DFT results

Ti₄VZn (space group No. 12)
functional: r2SCAN
calculated bandgap energy: 0.00 eV

K₂N₂SO₅ (space group No. 62)
functional: r2SCAN
K_0: 31 GPa

zuktamrurite (iron diphosphide)
functional: r2SCAN
electron Fröhlich coupling constant: 0.372
electron polaron binding energy: 21 meV
polaron effective mass m*_p (electron): 1.3 m₀
dimensionless Fröhlich hole–phonon coupling constant: 0.503
polaron binding energy E_p (holes): 29 meV
polaronic hole mass: 2.6 m₀

amorphous Hf60Ta40 oxide
functional: r²SCAN with HSE06's shift
remark: a learned potential made the glass
calculated band gap energy by the Tauc method: 4.952 eV
n at 633 nm: 2.095

Zn(0001) (P6₃/mmc)/MgTe₂O₅(010) (Pbcn) stack
functional: r²SCAN+rVV10
remark: this method failed a lab check: work of separation
ideal work of separation (W_sep): 0.501 J/m²

SrBi₂O₄ (space group No. 12), -1% biaxial strain in the (100) plane
functional: rev-vdW-DF2
electron band mass: 0.47 m₀

orthorhombic Y₂TiO₅ (space group No. 62), substitutional Al impurity at the Ti site (Al(Ti))
functional: r²SCAN with HSE06 band edges
emission FWHM at 300 K for electron capture in charge state 0: 0.72 eV

Hf₂TiN₄ (space group No. 122)
functional: r2SCAN
mass per unit volume: 10.46 g/cm3
E_compound − E_competing phases: 155 meV atom⁻¹
cohesive energy E_c: 6.89 eV/atom

gallium arsenide, Se–Te complex (Se(As)–Te(As))
functional: HSE06
pair binding energy ((Se(As)–Te(As))²⁺ formed from Se(As)⁺ + Te(As)⁺, energy cost of separating the pair): -0.28 eV

non-crystalline Hf-Al-Ti-O (cation ratio Hf:Al:Ti = 71:22:7)
functional: r²SCAN+rVV10
remark: a learned potential made the glass
dens.: 7.96 g/cm3

Ba₃LaAlTiO₈ (space group No. 7)
functional: r2SCAN
mass per unit volume: 5.42 g/cm3
E_compound − E_competing phases: 21 meV atom⁻¹
cohesive energy E_c: 6.26 eV/atom

CoNi₂AuAl₄ (space group No. 166)
functional: r2SCAN
resistivity–mean free path product along the worst axis: 46.6 ×10⁻¹⁶ Ω m²

Li₃PmHo₂Te₆ (space group No. 12)
functional: r²SCAN+rVV10
mean atomic volume: 28.6 Å^3/atom

Ti₄RuAg (space group No. 123)
functional: r2SCAN
shear modulus μ: 73.9 GPa
elastic modulus (E): 189 GPa
Poisson's ratio ν: 0.28
mass per unit volume: 6.84 g/cm3
bulk modulus B: 140 GPa
universal anisotropic index: 0.44

La₂Ag (space group No. 123)
functional: r2SCAN
second-order elastic constant C11: 57.4 GPa
second-order elastic constant C12: 28.5 GPa
second-order elastic constant C13: 27.0 GPa
second-order elastic constant C33: 43.5 GPa
second-order elastic constant C44: 23.4 GPa
second-order elastic constant C66: 16.4 GPa

Ni₃OF₅ (space group No. 31)
functional: r²SCAN+U
shear modulus μ: 43.9 GPa
elastic modulus (E): 117 GPa
Poisson's ratio ν: 0.34
mass per unit volume: 4.80 g/cm3
bulk modulus B: 120 GPa
universal anisotropic index: 2.9